Calculated properties

When an Er substitutional on Ca (Er_{Ca}) in orthorhombic CaO3Ti is calculated with r²SCAN with HSE06 band edges (remark: further charges may be stable; By its imaginary polar vibration the perfect crystal would distort at 0 K, and these numbers are for the undistorted form; 4f levels left out), the trap level Et − Ev (1+/0) is 3.92 eV and the trap depth Ec − Et (1+/0) is 0.00 eV. When AgBa2LiP2 (space group P-6m2) is calculated with PET-MAD-S 1.6 (machine-learned potential), the formation enthalpy is -1.0 eV atom⁻¹.